DFT results

Ba6Ag5 in Immm, orthorhombic was studied in r²SCAN, where its unscreened plasma energy of free electrons equals 3.10 eV, its least unscreened plasma energy over polarisations equals 2.83 eV, its lowest plasmon equals 1.97 eV, its width of clear window above plasmon equals 0.00 eV, its sunlight absorbed by an opaque piece equals 48 % and its daylight through a 10 nm film equals 55 %.
MgZr in P-3m1, trigonal was studied in r²SCAN, where its unscreened plasma energy of free electrons equals 3.57 eV, its least unscreened plasma energy over polarisations equals 3.05 eV, its lowest plasmon equals 14.31 eV, its plasmonic quality −ε1/ε2 at 633 nm equals 0.49, its sunlight absorbed by an opaque piece equals 34 % and its daylight through a 10 nm film equals 23 %.
Within r²SCAN, PrPd2As2 in I4/mmm, tetragonal is found to have a unscreened plasma energy of free electrons of 4.45 eV, a least unscreened plasma energy over polarisations of 4.11 eV, a lowest plasmon of 14.16 eV, a sunlight absorbed by an opaque piece of 46 %, a daylight through a 10 nm film of 33 % and a width of hyperbolic range of 0.00 eV.
Ti2IrZn5 in Pbam, orthorhombic was studied in r²SCAN, where its unscreened plasma energy of free electrons equals 3.71 eV, its least unscreened plasma energy over polarisations equals 2.45 eV, its lowest plasmon equals 14.79 eV, its plasmonic quality −ε1/ε2 at 633 nm equals 0.16, its sunlight absorbed by an opaque piece equals 40 % and its daylight through a 10 nm film equals 27 %.
Ni5RuAl6 in Cmmm, orthorhombic was studied in r²SCAN, where its unscreened plasma energy of free electrons equals 5.01 eV, its least unscreened plasma energy over polarisations equals 4.64 eV, its lowest plasmon equals 19.75 eV, its plasmonic quality −ε1/ε2 at 633 nm equals 0.11, its sunlight absorbed by an opaque piece equals 39 % and its daylight through a 10 nm film equals 38 %.
Within r²SCAN, Nb5Te in Cmmm, orthorhombic is found to have a unscreened plasma energy of free electrons of 3.95 eV, a least unscreened plasma energy over polarisations of 3.72 eV, a lowest plasmon of 20.93 eV, a plasmonic quality −ε1/ε2 at 633 nm of 0.09, a sunlight absorbed by an opaque piece of 38 % and a daylight through a 10 nm film of 18 %.
Within r²SCAN, Ca2PdZn3Ge4 in P-4m2, tetragonal is found to have a unscreened plasma energy of free electrons of 4.79 eV, a least unscreened plasma energy over polarisations of 3.72 eV, a lowest plasmon of 14.10 eV, a sunlight absorbed by an opaque piece of 38 %, a daylight through a 10 nm film of 30 % and a width of hyperbolic range of 0.22 eV.
Hf3Fe2Pd in P4/mmm, tetragonal was studied in r²SCAN, where its unscreened plasma energy of free electrons equals 4.78 eV, its least unscreened plasma energy over polarisations equals 4.49 eV, its lowest plasmon equals 13.74 eV, its sunlight absorbed by an opaque piece equals 45 %, its daylight through a 10 nm film equals 26 % and its width of hyperbolic range equals 0.00 eV.